Computed values

Calculations on Ag2HgSiSe4 (Pmn21) with SevenNet-0 (machine-learned potential) yield a shear modulus (Hill average) of 9.40 GPa, a Young's modulus (Hill average) of 26.31 GPa, a Poisson's ratio (Hill average) of 0.399, a longitudinal speed of sound in a polycrystal of 3.088 km/s, a transverse speed of sound in a polycrystal of 1.265 km/s and an elastic Debye temperature of 142.3 K.